Compound  Symmetry  Case  Functional  Result
tetragonal NiHfSc  P4/nmm, #129  -  PBEsol  lowest zone-centre optic mode frequency (negative when imaginary) 88.62 cm-1
cubic Ag7Si  Fm-3m, #225  -  PBEsol  lowest zone-centre optic mode frequency (negative when imaginary) 19.56 cm-1
tetragonal MgSrK2P2  P-4m2, #115  -  PET-MAD-S 1.6 (machine-learned potential)  lowest zone-centre optic mode frequency (negative when imaginary) 64.67 cm-1
hR24-tungsten triboride  -  -  PBEsol  lowest zone-centre optic mode frequency (negative when imaginary) 191.8 cm-1; phonon contribution to the basal-plane electrical resistivity at room temperature 15.04 μΩ·cm; 300 K lattice-scattering resistivity along c 14.01 μΩ·cm; λ_e-ph 0.182; electronic mean free path at room temperature 23.77 nm
LaPd2Ga  R-3m  on the lattice of LaNi2Ga  HSE06  lowest zone-centre optic mode frequency (negative when imaginary) 108.6 cm-1
CdScSe2  R-3m  -  PBEsol  lowest zone-centre optic mode frequency (negative when imaginary) 65.38 cm-1
orthorhombic AlMnF5  Immm, #71  -  HSE06  lowest zone-centre optic mode frequency (negative when imaginary) 52.96 cm-1
cubic Ag3Li  Pm-3m, #221  -  r²SCAN  lowest zone-centre optic mode frequency (negative when imaginary) 104.5 cm-1
CuF3  C2/m  -  r²SCAN+D3(BJ)  lowest zone-centre optic mode frequency (negative when imaginary) 163.8 cm-1
orthorhombic Nb4CN  Cmmm, #65  fixed Hf4CN cell  PBEsol  lowest zone-centre optic mode frequency (negative when imaginary) -40.09 cm-1
Nb5Fe  P4/mmm  +0.8% biaxial strain in the (001) plane  PBEsol  lowest zone-centre optic mode frequency (negative when imaginary) 62.55 cm-1
tetragonal PdNiSc2  P4/mmm, #123  -  MACE-MPA-0 (machine-learned potential)  lowest zone-centre optic mode frequency (negative when imaginary) 100.9 cm-1